Calculated properties

r2SCAN predicts that NiSi3P4 in I-42m has a √⟨u²⟩ per Cartesian component for Ni at 0 K of 0.041 Å, a √⟨u²⟩ per Cartesian component for Si at 0 K of 0.048 Å and a √⟨u²⟩ per Cartesian component for P at 0 K of 0.046 Å.